Calculated properties

Compound	Symmetry	System	Method	Average distance from the impurity site to its closest neighbour [Å]
SnPSe₃	Pc	Te on the Se site (site 6 of 6), 4.17% Te	PBEsol	2.462